Simulation summary

LaPt3Ge (space group I4mm) was studied in r²SCAN, where its plasma energy equals 3.60 eV, its root-mean-square Fermi velocity equals 4.24 ×10⁵ m/s, its product of resistivity and mean free path equals 17.3 ×10⁻¹⁶ Ω m², its minimum plasma frequency equals 3.28 eV, its ω_p,max equals 4.16 eV and its electrical resistivity times electron mean free path (ρ·λ) for transport along the best axis equals 13.3 ×10⁻¹⁶ Ω m².
trigonal Ag2ScZr2S6 (space group #162) was studied in r²SCAN, where its plasma energy equals 2.38 eV, its root-mean-square Fermi velocity equals 3.52 ×10⁵ m/s, its product of resistivity and mean free path equals 32.7 ×10⁻¹⁶ Ω m², its minimum plasma frequency equals 1.70 eV, its ω_p,max equals 2.66 eV and its electrical resistivity times electron mean free path (ρ·λ) for transport along the best axis equals 27.2 ×10⁻¹⁶ Ω m².
tetragonal Y2NbRh5Ga2 (space group #127) was studied in r²SCAN, where its plasma energy equals 3.59 eV, its root-mean-square Fermi velocity equals 4.78 ×10⁵ m/s, its product of resistivity and mean free path equals 19.0 ×10⁻¹⁶ Ω m², its minimum plasma frequency equals 1.83 eV, its ω_p,max equals 5.66 eV and its electrical resistivity times electron mean free path (ρ·λ) for transport along the best axis equals 7.83 ×10⁻¹⁶ Ω m².
Within r²SCAN, orthorhombic Ca6Pd5Au (space group #71) is found to have a plasma energy of 4.37 eV, a root-mean-square Fermi velocity of 7.69 ×10⁵ m/s, a product of resistivity and mean free path of 21.5 ×10⁻¹⁶ Ω m², a minimum plasma frequency of 4.33 eV, an ω_p,max of 4.41 eV and an electrical resistivity times electron mean free path (ρ·λ) for transport along the best axis of 20.6 ×10⁻¹⁶ Ω m².
Within r²SCAN+rVV10, Bi2Cu2ScO4Te2 (space group I4/mmm) is found to have a plasma energy of 2.80 eV, a root-mean-square Fermi velocity of 5.71 ×10⁵ m/s, a product of resistivity and mean free path of 37.5 ×10⁻¹⁶ Ω m², a minimum plasma frequency of 0.61 eV, an ω_p,max of 3.40 eV and an electrical resistivity times electron mean free path (ρ·λ) for transport along the best axis of 25.7 ×10⁻¹⁶ Ω m².
Within r²SCAN, orthorhombic CaAg2Ga5 (space group #71) is found to have a plasma energy of 5.18 eV, a root-mean-square Fermi velocity of 8.95 ×10⁵ m/s, a product of resistivity and mean free path of 17.0 ×10⁻¹⁶ Ω m², a minimum plasma frequency of 4.72 eV, an ω_p,max of 5.86 eV and an electrical resistivity times electron mean free path (ρ·λ) for transport along the best axis of 13.7 ×10⁻¹⁶ Ω m².
hexagonal TiVInC (space group #187) was studied in r²SCAN, where its plasma energy equals 2.60 eV, its root-mean-square Fermi velocity equals 3.10 ×10⁵ m/s, its product of resistivity and mean free path equals 26.4 ×10⁻¹⁶ Ω m², its minimum plasma frequency equals 1.86 eV, its ω_p,max equals 2.90 eV and its electrical resistivity times electron mean free path (ρ·λ) for transport along the best axis equals 20.8 ×10⁻¹⁶ Ω m².
Within r²SCAN, Ba5Ag2In (space group I4/mcm) is found to have a plasma energy of 1.53 eV, a root-mean-square Fermi velocity of 2.13 ×10⁵ m/s, a product of resistivity and mean free path of 49.6 ×10⁻¹⁶ Ω m², a minimum plasma frequency of 1.24 eV, an ω_p,max of 1.65 eV and an electrical resistivity times electron mean free path (ρ·λ) for transport along the best axis of 44.2 ×10⁻¹⁶ Ω m².
Within r²SCAN, orthorhombic ScTi2Pt2In3 (space group #38) is found to have a plasma energy of 3.28 eV, a root-mean-square Fermi velocity of 4.16 ×10⁵ m/s, a product of resistivity and mean free path of 21.2 ×10⁻¹⁶ Ω m², a minimum plasma frequency of 2.03 eV, an ω_p,max of 4.88 eV and an electrical resistivity times electron mean free path (ρ·λ) for transport along the best axis of 11.0 ×10⁻¹⁶ Ω m².
hexagonal Y3Ir2PtSn3 (space group #189) was studied in r²SCAN, where its plasma energy equals 3.72 eV, its root-mean-square Fermi velocity equals 5.17 ×10⁵ m/s, its product of resistivity and mean free path equals 19.7 ×10⁻¹⁶ Ω m², its minimum plasma frequency equals 2.63 eV, its ω_p,max equals 5.25 eV and its electrical resistivity times electron mean free path (ρ·λ) for transport along the best axis equals 9.90 ×10⁻¹⁶ Ω m².
SrYMn2O6 (space group Pmn21) was studied in r²SCAN+U, where its plasma energy equals 2.76 eV, its root-mean-square Fermi velocity equals 4.85 ×10⁵ m/s, its product of resistivity and mean free path equals 33.1 ×10⁻¹⁶ Ω m², its minimum plasma frequency equals 2.43 eV, its ω_p,max equals 2.94 eV and its electrical resistivity times electron mean free path (ρ·λ) for transport along the best axis equals 29.7 ×10⁻¹⁶ Ω m².
Within r²SCAN, La3Au3Zn (space group C2/m) is found to have a plasma energy of 2.89 eV, a root-mean-square Fermi velocity of 3.17 ×10⁵ m/s, a product of resistivity and mean free path of 20.2 ×10⁻¹⁶ Ω m², a minimum plasma frequency of 2.58 eV, an ω_p,max of 3.35 eV and an electrical resistivity times electron mean free path (ρ·λ) for transport along the best axis of 15.0 ×10⁻¹⁶ Ω m².
monoclinic La10Sb3Se7 (space group #12) was studied in r²SCAN+rVV10, where its plasma energy equals 3.91 eV, its root-mean-square Fermi velocity equals 5.93 ×10⁵ m/s, its product of resistivity and mean free path equals 19.8 ×10⁻¹⁶ Ω m², its minimum plasma frequency equals 3.76 eV, its ω_p,max equals 4.04 eV and its electrical resistivity times electron mean free path (ρ·λ) for transport along the best axis equals 18.4 ×10⁻¹⁶ Ω m².
Within r²SCAN, monoclinic YPtAl3 (space group #11) is found to have a plasma energy of 4.50 eV, a root-mean-square Fermi velocity of 6.39 ×10⁵ m/s, a product of resistivity and mean free path of 16.0 ×10⁻¹⁶ Ω m², a minimum plasma frequency of 3.10 eV, an ω_p,max of 5.96 eV and an electrical resistivity times electron mean free path (ρ·λ) for transport along the best axis of 9.28 ×10⁻¹⁶ Ω m².
monoclinic Sr3Rh4Zn2 (space group #12) was studied in r²SCAN, where its plasma energy equals 2.35 eV, its root-mean-square Fermi velocity equals 2.77 ×10⁵ m/s, its product of resistivity and mean free path equals 28.1 ×10⁻¹⁶ Ω m², its minimum plasma frequency equals 1.68 eV, its ω_p,max equals 3.03 eV and its electrical resistivity times electron mean free path (ρ·λ) for transport along the best axis equals 16.0 ×10⁻¹⁶ Ω m².
Within r²SCAN, BaNi2Zn3 (space group Cmcm) is found to have a plasma energy of 3.00 eV, a root-mean-square Fermi velocity of 3.48 ×10⁵ m/s, a product of resistivity and mean free path of 20.5 ×10⁻¹⁶ Ω m², a minimum plasma frequency of 2.92 eV, an ω_p,max of 3.11 eV and an electrical resistivity times electron mean free path (ρ·λ) for transport along the best axis of 19.2 ×10⁻¹⁶ Ω m².
Within r²SCAN, Sr2Ag2Sn (space group C2/c) is found to have a plasma energy of 1.58 eV, a root-mean-square Fermi velocity of 4.13 ×10⁵ m/s, a product of resistivity and mean free path of 87.8 ×10⁻¹⁶ Ω m², a minimum plasma frequency of 1.23 eV, an ω_p,max of 1.91 eV and an electrical resistivity times electron mean free path (ρ·λ) for transport along the best axis of 65.1 ×10⁻¹⁶ Ω m².
monoclinic Ag3SnSe2S2 (space group #5) was studied in r²SCAN+rVV10, where its plasma energy equals 2.48 eV, its root-mean-square Fermi velocity equals 2.85 ×10⁵ m/s, its product of resistivity and mean free path equals 25.2 ×10⁻¹⁶ Ω m², its minimum plasma frequency equals 2.39 eV, its ω_p,max equals 2.53 eV and its electrical resistivity times electron mean free path (ρ·λ) for transport along the best axis equals 24.0 ×10⁻¹⁶ Ω m².
monoclinic Hf2TiNi2Pt2As4 (space group #6) was studied in r²SCAN, where its plasma energy equals 1.13 eV, its root-mean-square Fermi velocity equals 1.76 ×10⁵ m/s, its product of resistivity and mean free path equals 71.5 ×10⁻¹⁶ Ω m², its minimum plasma frequency equals 0.66 eV, its ω_p,max equals 1.37 eV and its electrical resistivity times electron mean free path (ρ·λ) for transport along the best axis equals 49.7 ×10⁻¹⁶ Ω m².
LaPd4In6 (space group P-6m2) was studied in r²SCAN, where its plasma energy equals 4.70 eV, its root-mean-square Fermi velocity equals 6.95 ×10⁵ m/s, its product of resistivity and mean free path equals 16.7 ×10⁻¹⁶ Ω m², its minimum plasma frequency equals 4.06 eV, its ω_p,max equals 5.76 eV and its electrical resistivity times electron mean free path (ρ·λ) for transport along the best axis equals 11.3 ×10⁻¹⁶ Ω m².
Within r²SCAN, hexagonal NdCuAl (space group #189) is found to have a plasma energy of 2.73 eV, a root-mean-square Fermi velocity of 2.98 ×10⁵ m/s, a product of resistivity and mean free path of 22.0 ×10⁻¹⁶ Ω m², a minimum plasma frequency of 2.37 eV, an ω_p,max of 3.33 eV and an electrical resistivity times electron mean free path (ρ·λ) for transport along the best axis of 14.7 ×10⁻¹⁶ Ω m².
monoclinic Ni3Cu2Zn2 (space group #12) was studied in r²SCAN, where its plasma energy equals 5.56 eV, its root-mean-square Fermi velocity equals 4.81 ×10⁵ m/s, its product of resistivity and mean free path equals 9.07 ×10⁻¹⁶ Ω m², its minimum plasma frequency equals 5.48 eV, its ω_p,max equals 5.61 eV and its electrical resistivity times electron mean free path (ρ·λ) for transport along the best axis equals 8.90 ×10⁻¹⁶ Ω m².
Within r²SCAN, K4Au8Ga (space group C2/m) is found to have a plasma energy of 2.80 eV, a root-mean-square Fermi velocity of 5.76 ×10⁵ m/s, a product of resistivity and mean free path of 39.1 ×10⁻¹⁶ Ω m², a minimum plasma frequency of 1.76 eV, an ω_p,max of 4.07 eV and an electrical resistivity times electron mean free path (ρ·λ) for transport along the best axis of 21.2 ×10⁻¹⁶ Ω m².
tetragonal BaMg2PdAl (space group #123) was studied in r²SCAN, where its plasma energy equals 2.59 eV, its root-mean-square Fermi velocity equals 4.99 ×10⁵ m/s, its product of resistivity and mean free path equals 39.7 ×10⁻¹⁶ Ω m², its minimum plasma frequency equals 2.52 eV, its ω_p,max equals 2.73 eV and its electrical resistivity times electron mean free path (ρ·λ) for transport along the best axis equals 35.2 ×10⁻¹⁶ Ω m².